Computed values

MgSn$_{2}$O$_{5}$ [Cmcm] by r2SCAN => principal EFG component V$_{zz}$ at the Mg site 1.22 ×10²¹ V/m², Mg-site field-gradient asymmetry parameter 0.07, Mg NQCC (absolute value) 5.86 MHz, highest-frequency Mg NQR line 1.76 MHz, principal EFG component V$_{zz}$ at the Sn site -5.21 ×10²¹ V/m², Sn-site field-gradient asymmetry parameter 0.57
In$_{4}$Ga$_{5}$Sn [P4/nmm] by r2SCAN => principal EFG component V$_{zz}$ at the In site 3.52 ×10²¹ V/m², In-site field-gradient asymmetry parameter 0.61, In NQCC (absolute value) 65.7 MHz, highest-frequency In NQR line 10.6 MHz, principal EFG component V$_{zz}$ at the Sn site 0.12 ×10²¹ V/m², Sn-site field-gradient asymmetry parameter 0.04
SrHgO$_{2}$ [R$\bar{3}$m] by r2SCAN => principal EFG component V$_{zz}$ at the Sr site 5.65 ×10²¹ V/m², Sr-site field-gradient asymmetry parameter 0.00, Sr NQCC (absolute value) 41.7 MHz, highest-frequency Sr NQR line 6.95 MHz, principal EFG component V$_{zz}$ at the O site 13.4 ×10²¹ V/m², O-site field-gradient asymmetry parameter 0.00
Ca$_{4}$AsTe$_{2}$Cl [P2/m] by r2SCAN+rVV10 => principal EFG component V$_{zz}$ at the As site 3.53 ×10²¹ V/m², As-site field-gradient asymmetry parameter 0.67, As NQCC (absolute value) 26.6 MHz, highest-frequency As NQR line 14.3 MHz, principal EFG component V$_{zz}$ at the Cl site 1.68 ×10²¹ V/m², Cl-site field-gradient asymmetry parameter 0.97
CoSnTeO$_{6}$ [P$\bar{3}$1c] by r2SCAN+U => principal EFG component V$_{zz}$ at the Co site 8.43 ×10²¹ V/m², Co-site field-gradient asymmetry parameter 0.00, Co NQCC (absolute value) 85.6 MHz, highest-frequency Co NQR line 18.3 MHz, principal EFG component V$_{zz}$ at the Sn site 7.91 ×10²¹ V/m², Sn-site field-gradient asymmetry parameter 0.00
TaMnGe [P$\bar{6}$2m] by r2SCAN => principal EFG component V$_{zz}$ at the Ta site -8.79 ×10²¹ V/m², Ta-site field-gradient asymmetry parameter 0.79, Ta NQCC (absolute value) 674 MHz, highest-frequency Ta NQR line 135 MHz, principal EFG component V$_{zz}$ at the Mn site 0.39 ×10²¹ V/m², Mn-site field-gradient asymmetry parameter 0.41
Y$_{2}$Zn$_{4}$Al$_{3}$ [Cmce] by r2SCAN => principal EFG component V$_{zz}$ at the Y site 4.23 ×10²¹ V/m², Y-site field-gradient asymmetry parameter 0.01
Ni(NO$_{3}$)$_{2}$·2H$_{2}$O [P2$_{1}$/c] by r2SCAN+U+rVV10 => principal EFG component V$_{zz}$ at the Ni site -4.60 ×10²¹ V/m², Ni-site field-gradient asymmetry parameter 0.08, Ni NQCC (absolute value) 18.0 MHz, highest-frequency Ni NQR line 9.03 MHz, principal EFG component V$_{zz}$ at the N site 1.01 ×10²¹ V/m², N-site field-gradient asymmetry parameter 0.67
NbVSe$_{5}$ [P2$_{1}$/m] by r2SCAN+rVV10 => principal EFG component V$_{zz}$ at the Nb site -2.39 ×10²¹ V/m², Nb-site field-gradient asymmetry parameter 0.79, Nb NQCC (absolute value) 18.5 MHz, highest-frequency Nb NQR line 2.92 MHz, principal EFG component V$_{zz}$ at the V site -0.95 ×10²¹ V/m², V-site field-gradient asymmetry parameter 0.89
Sc2WRh9 [P4/mmm] by r2SCAN => principal EFG component V$_{zz}$ at the Sc site 0.46 ×10²¹ V/m², Sc-site field-gradient asymmetry parameter 0.00, Sc NQCC (absolute value) 2.46 MHz, highest-frequency Sc NQR line 0.527 MHz, principal EFG component V$_{zz}$ at the W site -2.71 ×10²¹ V/m², W-site field-gradient asymmetry parameter 0.00
Pt$_{3}$B$_{2}$ [R$\bar{3}$c] by r2SCAN => principal EFG component V$_{zz}$ at the B site 1.17 ×10²¹ V/m², B-site field-gradient asymmetry parameter 0.00, B NQCC (absolute value) 1.15 MHz, highest-frequency B NQR line 0.574 MHz
CaCoC [P-1] by r2SCAN => principal EFG component V$_{zz}$ at the Ca site -3.97 ×10²¹ V/m², Ca-site field-gradient asymmetry parameter 0.92, Ca NQCC (absolute value) 3.92 MHz, highest-frequency Ca NQR line 0.762 MHz, principal EFG component V$_{zz}$ at the Co site -6.50 ×10²¹ V/m², Co-site field-gradient asymmetry parameter 0.04
Hf3Rh2Sn3 [P-62m] by r2SCAN => principal EFG component V$_{zz}$ at the Sn site -9.76 ×10²¹ V/m², Sn-site field-gradient asymmetry parameter 0.28
SrFeF5 [Cm] by r2SCAN+U => principal EFG component V$_{zz}$ at the Sr site 6.04 ×10²¹ V/m², Sr-site field-gradient asymmetry parameter 0.31, Sr NQCC (absolute value) 44.5 MHz, highest-frequency Sr NQR line 7.37 MHz, principal EFG component V$_{zz}$ at the Fe site 6.38 ×10²¹ V/m², Fe-site field-gradient asymmetry parameter 0.29
Hf$_{2}$TiNiCu$_{2}$Al$_{3}$ [Amm2] by r2SCAN => principal EFG component V$_{zz}$ at the Cu site -3.71 ×10²¹ V/m², Cu-site field-gradient asymmetry parameter 0.18, Cu NQCC (absolute value) 19.7 MHz, highest-frequency Cu NQR line 9.93 MHz
Cu$_{2}$AuIn$_{4}$ [R$\bar{3}$m] by r2SCAN => principal EFG component V$_{zz}$ at the Cu site -2.58 ×10²¹ V/m², Cu-site field-gradient asymmetry parameter 0.00, Cu NQCC (absolute value) 13.7 MHz, highest-frequency Cu NQR line 6.87 MHz